Calculated properties

Within GGA-PBEsol, FeGa2S4 in #111 (in the FeGa2Se4 lattice) is found to have a lowest zone-center optical phonon frequency (negative if imaginary) of 102.6 cm-1.
Within PET-OMat-S (machine-learned potential), Pt8Ga in #139 is found to have a lowest zone-center optical phonon frequency (negative if imaginary) of 80.29 cm-1.
MgCd2AsClI2 in #6 was studied in PET-MAD-S 1.6 (machine-learned potential), where its lowest zone-center optical phonon frequency (negative if imaginary) equals 28.22 cm-1.
Within GGA-PBEsol, Ba2LaNbO6 in #148 is found to have a lowest zone-center optical phonon frequency (negative if imaginary) of 31.20 cm-1, an average ε_∞ of 4.939, an isotropically averaged refractive index n(λ → ∞) of 2.222 and a n_e − n_o of -0.029.
Within PET-OMAD-S (machine-learned potential), ordered Hg0.5Mg0.5Se in #156 is found to have a lowest zone-center optical phonon frequency (negative if imaginary) of 17.12 cm-1.
Within PET-MAD-S 1.6 (machine-learned potential), Ag2CdGeSe2Te2 in #5 (uniaxial [010] strain of +0.5%) is found to have a lowest zone-center optical phonon frequency (negative if imaginary) of 30.08 cm-1.
Within GGA-PBEsol, KOsF6 in #148 is found to have a lowest zone-center optical phonon frequency (negative if imaginary) of 47.67 cm-1.
Within HSE06+D3, montroydite (HgO) in Pnma (+2.25% shear strain between [100] and [001]) is found to have a lowest zone-center optical phonon frequency (negative if imaginary) of 36.89 cm-1.
CoSn2 in I4/mcm (+1.2% uniaxial strain along [100]) was studied in GGA-PBEsol, where its lowest zone-center optical phonon frequency (negative if imaginary) equals 103.9 cm-1.
Within SevenNet-l3i5 (machine-learned potential), NbIrNiZn in I-4m2 is found to have a lowest zone-center optical phonon frequency (negative if imaginary) of 89.86 cm-1.
Within PET-OMat-S (machine-learned potential), ZrCoAs in F-43m (-2.4% biaxial strain in the (001) plane) is found to have a lowest zone-center optical phonon frequency (negative if imaginary) of 201.8 cm-1, a directionally averaged lattice thermal conductivity κ_L at 300 K of 21.34 W/m-K, a lattice thermal conductivity perpendicular to the c axis at 300 K of 22.03 W/m-K, a c-axis κ_lat at 300 K of 19.95 W/m-K and a directionally averaged lattice thermal conductivity at 300 K without isotope scattering of 22.00 W/m-K.
Rb2InSbTe4 in #10 (in the Rb2YSbTe4 lattice) was studied in r²SCAN, where its lowest zone-center optical phonon frequency (negative if imaginary) equals 37.90 cm-1.
orthorhombic Cu2GeSe3 (-0.5% isotropic strain within the (010) plane) was studied in r²SCAN, where its lowest zone-center optical phonon frequency (negative if imaginary) equals 52.11 cm-1.
Within PET-OMAD-S (machine-learned potential), CoSi2 in I4/mcm (at 6 GPa) is found to have a lowest zone-center optical phonon frequency (negative if imaginary) of 183.2 cm-1.
Within LDA, scheelite-type YAsO4 in I41/a is found to have a lowest zone-center optical phonon frequency (negative if imaginary) of 154.3 cm-1, an average ε_∞ of 4.034, an isotropically averaged refractive index n(λ → ∞) of 2.009 and a n_e − n_o of -0.040.
Within HSE, Zr4CO in #10 is found to have a lowest zone-center optical phonon frequency (negative if imaginary) of 117.8 cm-1.
RuB2 in Pmmn was studied in MACE-MPA-0 (machine-learned potential), where its lowest zone-center optical phonon frequency (negative if imaginary) equals 148.4 cm-1.
TaAuCu in #187 was studied in MACE-MPA-0 (machine-learned potential), where its lowest zone-center optical phonon frequency (negative if imaginary) equals 67.45 cm-1.
MgCuAs in #194 was studied in GGA-PBEsol, where its lowest zone-center optical phonon frequency (negative if imaginary) equals -87.10 cm-1.
Ni4CuAl3 in #123 was studied in MACE-MPA-0 (machine-learned potential), where its lowest zone-center optical phonon frequency (negative if imaginary) equals 106.2 cm-1.
TaNi5 in #65 (-0.75% isotropic strain within the (001) plane) was studied in r²SCAN, where its lowest zone-center optical phonon frequency (negative if imaginary) equals 150.6 cm-1.
ordered Ga0.25Al0.75P0.5Sb0.5 in #115 was studied in GGA-PBEsol, where its lowest zone-center optical phonon frequency (negative if imaginary) equals 49.75 cm-1.
HfZr3CN3 in P3m1 was studied in SevenNet-l3i5 (machine-learned potential), where its lowest zone-center optical phonon frequency (negative if imaginary) equals 91.69 cm-1.
PbLaNaSeTe2 in #63 was studied in HSE, where its lowest zone-center optical phonon frequency (negative if imaginary) equals -46.29 cm-1.
Within GGA-PBEsol, YScIn2N4 in C2/m (+2.4% biaxial strain in the (001) plane, other dimensions held) is found to have a lowest zone-center optical phonon frequency (negative if imaginary) of 87.84 cm-1, an average ε_∞ of 9.440 and an isotropically averaged refractive index n(λ → ∞) of 3.072.
zinc-blende CdTe in F-43m (+1.5% uniaxial strain along [110]) was studied in GGA-PBEsol, where its lowest zone-center optical phonon frequency (negative if imaginary) equals 139.0 cm-1.
Within PET-OMAD-S (machine-learned potential), Sn5Si7 in #8 is found to have a lowest zone-center optical phonon frequency (negative if imaginary) of 12.94 cm-1.
Within r²SCAN, CuHg2BSe4 in I-4 is found to have a lowest zone-center optical phonon frequency (negative if imaginary) of 26.75 cm-1.
gamma''-NbNi3 in I4/mmm (+2% uniaxial strain along [001], other dimensions held) was studied in HSE, where its lowest zone-center optical phonon frequency (negative if imaginary) equals 171.3 cm-1.
Within r²SCAN, ordered Sn0.5Ge0.5 in #12 (at 6 GPa) is found to have a lowest zone-center optical phonon frequency (negative if imaginary) of 36.94 cm-1.
Within PET-OMat-S (machine-learned potential), ordered KLiSe0.5Te0.5 in #99 (uniaxial [110] strain of +1.2%) is found to have a lowest zone-center optical phonon frequency (negative if imaginary) of 77.70 cm-1.
Within r²SCAN, ordered Mg0.4Hg0.6S0.2Te0.8 in #160 is found to have a lowest zone-center optical phonon frequency (negative if imaginary) of 14.81 cm-1.